DFT results

crystal  space group  theory  result
SrY$_{6}$Te$_{8}$  Fm$\bar{3}$m, cubic  r²SCAN+rVV10  convex hull distance ΔE$_{hull}$ 42 meV/atom; energy of cohesion 4.86 eV/atom; electronic density of states at the Fermi level N(E$_{F}$) 0.33 per eV per atom; band value of the electronic specific heat coefficient 11.7 mJ/(mol K²); density ρ 5.86 g/cc; heat of formation with spin-orbit effects included -1.651 eV/atom
Co$_{2}$Al$_{3}$  I4/mmm, tetragonal  r²SCAN  convex hull distance ΔE$_{hull}$ 19 meV/atom; energy of cohesion 4.50 eV/atom; electronic density of states at the Fermi level N(E$_{F}$) 0.24 per eV per atom; band value of the electronic specific heat coefficient 2.85 mJ/(mol K²); density ρ 5.42 g/cc